Calculated properties

Q: What does Meep, on r2SCAN+rVV10 give for Sc2MgO (R-3m, No. 166)?
A: The contrast for dense lines and spaces on the mask is 95.2 % and the mask's best-focus shift between two pitches is 18.7 nm.

Q: What does Meep, on r2SCAN give for TiGe2 (Cmcm)?
A: The contrast for dense lines and spaces on the mask is 90.8 % and the mask's best-focus shift between two pitches is 11.4 nm.